{"compound": "Au2MnSn intermetallic", "space_group": "No. 123", "method": "r2SCAN", "ρ × λ (worst axis) [×10⁻¹⁶ Ω m²]": 16.0, "current spin polarization [%]": 9}